Computed values

Crystal  Space group  System  Functional  Remark  Result
CaCo₃Rh₃As₄  P-6m2, no. 187  -  r2SCAN meta-GGA  -  number of electrons in occupied 3d states per Co atom 7.9; E_F-referenced center of mass of the occupied Co 3d partial DOS -2.14 eV; number of electrons in occupied 4d states per Rh atom 8.3; E_F-referenced center of mass of the occupied Rh 4d partial DOS -2.98 eV; number of electrons in occupied 4s states per As atom 1.6; E_F-referenced center of mass of the occupied As 4s partial DOS -12.38 eV
Ba2NiAs2  C2/m  -  r2SCAN+rVV10  -  plasma frequency ω_p 1.99 eV; root mean square (RMS) electron velocity on the Fermi surface 2.47 ×10⁵ m/s; resistivity–mean free path product (ρλ) 35.5 ×10⁻¹⁶ Ω m²; lowest free-carrier plasma energy 0.83 eV; Drude plasma energy (maximum over directions) 3.08 eV; ρλ along the most favorable axis 17.4 ×10⁻¹⁶ Ω m²
SrPt3Al9  R32  -  r2SCAN meta-GGA  -  ΔH_f -0.79 eV/atom
C₄H₅AgN₄S₂  P-1, no. 2  negative charge carriers (e⁻)  r2SCAN with spin–orbit coupling  -  absolute Seebeck coefficient S(T = 300 K) at doping level N = 1e+18 cm⁻³ -675 μV/K; absolute Seebeck coefficient S(T = 300 K) at doping level N = 1e+19 cm⁻³ -477 μV/K; absolute Seebeck coefficient S(T = 300 K) at doping level N = 1e+20 cm⁻³ -279 μV/K; absolute Seebeck coefficient S(T = 300 K) at doping level N = 1e+21 cm⁻³ -87 μV/K
Sr2GaCmO5  Fmmm  -  r2SCAN meta-GGA  -  ΔH_f -2.92 eV/atom
In₂Ga₃P₄Sb  R3m, no. 160  (0001) in-plane biaxial strain of +1.6%  HSE06 hybrid DFT  -  average volume per atom 24.7 Å³ per atom
Tb₅Tl₃  P6₃/mcm, no. 193  -  r2SCAN meta-GGA  -  interband ε_2 at 0.5 eV 48; interband ε_2 at 0.75 eV 31; interband ε_2 at 1 eV 22; interband ε_2 at 1.25 eV 20; interband ε_2 at 1.5 eV 23; interband ε_2 at 2 eV 20
RbSc(SeO₄)₂  P-3, no. 147  -  r2SCAN meta-GGA  -  shortest Se–O distance 1.61 Å; shortest Sc–O distance 2.09 Å; shortest Rb–O distance 3.10 Å
BaTaH₇  P2₁, no. 4  -  r2SCAN meta-GGA  -  avg. Bader vol. (Ba) 26.6 Å^3; avg. Bader vol. (Ta) 11.3 Å^3; avg. Bader vol. (H) 8.4 Å^3
TiMo(PO₄)₃  R3c, no. 161  -  r2SCAN with the gap of HSE06, with independent particles  -  film extinction coefficient at 633 nm 0.40; thin-film refractive index (n) at λ = 633 nm 1.92
LiAgS  F-43m, no. 216  -  rSCAN  -  average volume per atom 17.9 Å³ per atom
tellurium disulfide  C2, no. 5  -  GW (G0W0@r2SCAN)  -  theoretical E_g 1.98 eV
SrCdW2O8  I-4  -  HSE06+BSE  -  binding energy of the first direct exciton 0.700 eV; spectral position of the lowest-energy bright exciton 3.916 eV; n_BSE(589 nm) 2.076
Sr₂MnHfO₆  C2/m, no. 12  -  r2SCAN+U  -  r.m.s. amplitude of vibration of strontium parallel to the a axis at 298 K 0.080 Å; rms displacement of Sr along the b axis at 298 K 0.083 Å; Sr c-axis RMS displacement at 298 K 0.079 Å; r.m.s. amplitude of vibration of manganese parallel to the a axis at 298 K 0.051 Å; rms displacement of Mn along the b axis at 298 K 0.050 Å; Mn c-axis RMS displacement at 298 K 0.050 Å
VNi₂Pt₅  Pbam, no. 55  -  r2SCAN meta-GGA  -  electric field gradient (EFG) V_zz at vanadium nuclei 1.94 ×10²¹ V/m²; EFG asymmetry (V) 0.25; absolute value of the nuclear quadrupole coupling constant of vanadium 2.44 MHz; highest nuclear quadrupole resonance frequency of vanadium 0.520 MHz; electric field gradient (EFG) V_zz at nickel nuclei -2.38 ×10²¹ V/m²; EFG asymmetry (Ni) 0.18
MnCo2ZnN  P4/mmm  -  r2SCAN meta-GGA  metallic, and in good metals electrons carry most of the heat  bulk-to-shear modulus ratio 2.04; longitudinal speed of sound 6.20 km/s; shear sound velocity 3.37 km/s; average elastic wave velocity v_m 3.76 km/s; Debye temperature 505 K; minimum lattice thermal conductivity 1.5 W/mK